Computed values

When p-type conduction in MgBeSn$_{2}$P$_{4}$ (I$\bar{4}$) is calculated with HSE06 with spin–orbit coupling, the thermopower S with 1e+18 carriers/cm³ at 900 K is 689 μV/K, the thermopower S with 1e+19 carriers/cm³ at 900 K is 491 μV/K, the thermopower S with 1e+20 carriers/cm³ at 900 K is 298 μV/K and the thermopower S with 1e+21 carriers/cm³ at 900 K is 130 μV/K.

When p-type conduction in BiGaRh$_{2}$S$_{6}$ (P2$_{1}$/m) is calculated with r²SCAN with spin–orbit coupling (remark: The undoped crystal's own electrons and holes change the coefficient by 10 μV/K or more up to 10¹⁸ per cm³ at 600 K and up to 10¹⁹ at 900 K, and the second set's often at heavier doping and lower temperature too. Those values hang on the gap, and on giving electrons and holes the same relaxation time. r2SCAN usually makes a gap too narrow. HSE06 gives these bands a gap of 1.55 eV), the thermopower S with 1e+18 carriers/cm³ at 900 K is 57 μV/K, the thermopower S with 1e+19 carriers/cm³ at 900 K is 410 μV/K, the thermopower S with 1e+20 carriers/cm³ at 900 K is 288 μV/K and the thermopower S with 1e+21 carriers/cm³ at 900 K is 121 μV/K.

We ran r²SCAN with spin–orbit coupling on holes in CaNb2O6 (Pbcn) and found that its thermopower S with 1e+18 carriers/cm³ at 900 K is 869 μV/K, its thermopower S with 1e+19 carriers/cm³ at 900 K is 670 μV/K, its thermopower S with 1e+20 carriers/cm³ at 900 K is 472 μV/K and its thermopower S with 1e+21 carriers/cm³ at 900 K is 277 μV/K.

When electrons in Rb2TiSi3O9 (P63/m) is calculated with HSE06 with spin–orbit coupling, the thermopower S with 1e+18 carriers/cm³ at 900 K is -859 μV/K, the thermopower S with 1e+19 carriers/cm³ at 900 K is -660 μV/K, the thermopower S with 1e+20 carriers/cm³ at 900 K is -462 μV/K and the thermopower S with 1e+21 carriers/cm³ at 900 K is -261 μV/K.